{"compound": "Pt9GaAl2", "space_group": "P4/mmm", "method": "r2SCAN meta-GGA", "bulk modulus B [GPa]": 245}
{"compound": "BaGaGe2As3", "space_group": "Pnma", "method": "r2SCAN+rVV10", "bulk modulus B [GPa]": 43}
{"compound": "Bi6OsO12", "space_group": "R-3", "method": "r2SCAN meta-GGA", "bulk modulus B [GPa]": 75}
{"compound": "TiNb5C5", "space_group": "C2/m", "method": "r2SCAN meta-GGA", "bulk modulus B [GPa]": 269}
{"compound": "TiTaFe2", "space_group": "Fm-3m", "method": "r2SCAN meta-GGA", "bulk modulus B [GPa]": 170}
{"compound": "ScCuSn", "space_group": "P63mc", "method": "r2SCAN+rVV10", "bulk modulus B [GPa]": 96}
{"compound": "1T-TiSe2", "method": "r2SCAN+rVV10", "bulk modulus B [GPa]": 37}
{"compound": "HfRhCuAl", "space_group": "F-43m", "method": "HISS", "bulk modulus B [GPa]": 174}